Crystal, Symmetry, Theory, Result
3R-FeAgO₂, -, r²SCAN+U, highest phonon frequency ω_max 665 1/cm; average phonon frequency 306 1/cm; Debye temp. (from avg. phonon frequency) 587 K; largest gap in the phonon spectrum 7 1/cm; ZPE 56.9 meV atom⁻¹; mass-specific isochoric heat capacity at 298 K 0.413 J/g·K
hexagonal Al₃AuPtNiZr₃, No. 174, r2SCAN, stiffness coefficient c11 228 GPa; stiffness coefficient c12 97.3 GPa; stiffness coefficient c13 131 GPa; stiffness coefficient c33 195 GPa; stiffness coefficient c44 97.6 GPa
HfPd6Sb, P4/mmm, r2SCAN, average volume of hafnium atoms by Bader partitioning 12.4 Å3; average volume of palladium atoms by Bader partitioning 16.4 Å3; average volume of antimony atoms by Bader partitioning 17.6 Å3
orthorhombic PdRhCa, No. 74, r2SCAN, hyperbolic window width 0.00 eV; mean interband ε″ (800–2500 nm) 45